1. CaCoP4O12 [C2/c]: r²SCAN+U constant-volume heat capacity at 50 K 45 J/(mol K), constant-volume heat capacity at 100 K 117 J/(mol K), constant-volume heat capacity at 200 K 221 J/(mol K), constant-volume heat capacity at 298 K 284 J/(mol K), constant-volume heat capacity at 600 K 382 J/(mol K), constant-volume heat capacity at 1000 K 421 J/(mol K)
2. Na2Tl [C2221]: r2SCAN energy above the convex hull 0.0 meV per atom, E_coh per atom 1.55 eV/atom, DOS at EF 0.14 per eV per atom, γ_bare 0.96 mJ/(mol K²), crystal density 4.66 g/cc, spin-orbit-corrected formation energy per atom -0.170 eV/atom